BaCaAg$_{2}$As$_{2}$ (P$\bar{3}$m1)
functional: PBEsol
conventional cell volume: 143.7 Å³
number of formula units Z: 1

PbZrO$_{3}$ (Amm2)
functional: CHGNet 0.3.0 (machine-learned potential)
conventional cell volume: 153.1 Å³
number of atoms in the cell: 10

TaBiO$_{5}$ (P4/n)
functional: MACE-MPA-0 (machine-learned potential)
conventional cell volume: 216.3 Å³
number of formula units Z: 2

chalcopyrite BeGeN$_{2}$
functional: MS1
conventional cell volume: 146.6 Å³
number of formula units Z: 4